## Bi6GeTe10 in R-3m
r2SCAN + SOC results
remark: The undoped crystal's own electrons and holes change the coefficient by 10 μV/K or more up to 10¹⁹ per cm³ at 300 K, up to 10²⁰ at 600 K and up to 10²⁰ at 900 K, and the second set's often at heavier doping and lower temperature too. Those values, of which some even have their sign reversed, hang on the gap, and on giving electrons and holes the same relaxation time. r2SCAN usually makes a gap too narrow. HSE06 gives these bands a gap of 0.02 eV
undoped conductivity over relaxation time (a, 300 K): 0.72 ×10¹⁸ per Ω m s
undoped conductivity over relaxation time (a, 600 K): 3.2 ×10¹⁸ per Ω m s
undoped conductivity over relaxation time (a, 900 K): 6.8 ×10¹⁸ per Ω m s

## RuPuAgO6 in C2/c, monoclinic
r²SCAN results
sizes of spin moments (with spin-orbit coupling, Ag): 0.17 μB
sizes of spin moments (with spin-orbit coupling, Pu): 2.36 μB
sizes of spin moments (with spin-orbit coupling, Ru): 1.11 μB

## InCuCl4 in I-4, tetragonal
r2SCAN+rVV10 results
energy above hull: 75 meV/atom
cohesive energy: 3.11 eV/atom
density: 3.53 g/cm³

## Pt12TaY3 in P4/mmm, tetragonal
r²SCAN results
states at the Fermi level per eV per atom of its element (Y 4d): 0.13
states at the Fermi level per eV per atom of its element (Ta 5d): 0.17
states at the Fermi level per eV per atom of its element (Pt 5d): 0.45